First-principles data

WC predicts that a neutral H interstitial in Ga3Al5P2As6 (R3m) (48-atom cell, from the pure elements) (remark: doubtful: it includes the strain energy of another functional's geometry) has a formation energy E_f of 1.5 eV.
PBEsol predicts that a neutral Si-on-C antisite (next to 2 C) in SiC (Amm2) (48-atom cell, C-rich) has a formation energy E_f of -0.6 eV.
r2SCAN gives a neutral missing Sb atom (VSb) (site 2 of 3) in Ga7As2Sb5 (I-4m2, no. 119) (28-atom cell, from the pure elements) a formation energy E_f of 3.2 eV.
optPBE-vdW predicts that a neutral missing F atom (VF) (site 6 of 6) in TlHSnF6 (P1, no. 1) (36-atom cell, from the pure elements) (remark: doubtful: it includes the strain energy of another functional's geometry) has a formation energy E_f of 3.8 eV.
mBEEF gives the neutral H interstitial (H(i)) in SnGe2STe2 (Pm, no. 6) (24-atom cell, from the pure elements) (remark: doubtful: it includes the strain energy of another functional's geometry) a formation energy E_f of 1.4 eV.
AM05 predicts that a neutral missing Y atom (VY) in MgY3N (Pm-3m, no. 221) (40-atom cell, from the pure elements) (remark: doubtful: it includes the strain energy of another functional's geometry) has a formation energy E_f of 2.7 eV.
r2SCAN+rVV10 predicts that a neutral Te vacancy in RuTeS (P21/c) (Te-rich) has a formation energy E_f of 3.7 eV.
r2SCAN gives a neutral missing Ti atom (VTi) in Ti2Co2In (Cmmm, no. 65) (Ti-rich) (remark: ends as Co on Ti's site beside a vacancy of Co) a formation energy E_f of 2.9 eV.
r2SCAN gives a neutral missing Rb atom (VRb) in RbCrI3 (P-1, no. 2) (30-atom cell, from the pure elements) (remark: doubtful: it includes the strain energy of another functional's geometry) a formation energy E_f of 2.6 eV.
r2SCAN predicts that a neutral P vacancy in ZrCr5P3 (P21/m) (site 2e at 0.57 0.25 0.83, P-rich) has a formation energy E_f of 3.6 eV.
PBEsol gives a neutral Ag-on-Mg antisite (AgMg) in Mg2Sc3Ag3 (P-1, no. 2) (32-atom cell, from the pure elements) (remark: doubtful: it relaxed to a cell whose proportions differ from the given one's by over 8%) a formation energy E_f of -0.3 eV.
PET-OMAD-S (machine-learned potential) gives a neutral missing Ge atom (VGe) (site 3 of 7) in Ge7Si3C4 (Cm, no. 8) (42-atom cell, from the pure elements) a formation energy E_f of 2.9 eV.
r2SCAN predicts that a neutral missing Sr atom (VSr) in NaSrAs (F-43m, no. 216) (24-atom cell, from the pure elements) has a formation energy E_f of 4.7 eV.
PET-OMat-S (machine-learned potential) gives a neutral missing Hf atom (VHf) (8-fold site) in Hf5In3 (P6_3/mcm, no. 193) (32-atom cell, In-rich) a formation energy E_f of 1.4 eV.
r2SCAN+rVV10 gives a neutral missing Se atom (VSe) in Pb3Pa2Se8 (C2/m, no. 12) (site 4i at 0.36 0 0.27, Se-rich) a formation energy E_f of 2.2 eV.
r2SCAN gives a neutral missing Ru atom (VRu) in MgRuSn4 (I4/mcm, no. 140) (Ru-rich) a formation energy E_f of 2.6 eV.
LDA gives a neutral Al-on-Ta antisite in HfTaAl4 (F-43m) (24-atom cell, from the pure elements) (remark: doubtful: it includes the strain energy of another functional's geometry) a formation energy E_f of 1.2 eV.
r2SCAN predicts that a neutral Na vacancy in NaPrTiO4 (P4/nmm) (Na-rich) has a formation energy E_f of 4.2 eV.
WC gives a neutral Cu vacancy in KCuH2 (I-42d) (32-atom cell, from the pure elements) (remark: doubtful: it includes the strain energy of another functional's geometry) a formation energy E_f of 1.3 eV.
MACE-MPA-0 (machine-learned potential) gives a neutral Ni-on-Sc antisite in ScPtPdNi (Pmmm) (32-atom cell, from the pure elements) a formation energy E_f of 3.3 eV.
HSE06 predicts that a neutral missing Ru atom (VRu) in Nb5Ru (P4/mmm, no. 123) (24-atom cell, Nb-rich) (remark: doubtful: it includes the strain energy of another functional's geometry) has a formation energy E_f of 2.4 eV.
rev-vdW-DF2 predicts that a neutral Nb vacancy in Ta2NbSb (P42/mmc) (32-atom cell, from the pure elements) (remark: doubtful: it includes the strain energy of another functional's geometry) has a formation energy E_f of 2.5 eV.
r2SCAN predicts that a neutral Nb vacancy in Sr2AlNbO6 (Fm-3m) (Nb-rich) has a formation energy E_f of 16.3 eV.
r2SCAN+rVV10 gives a neutral missing O atom (VO) in alpha-Tl2Te2O5 (site 4e at 0.23 0.13 0.74, O-rich) a formation energy E_f of 2.8 eV.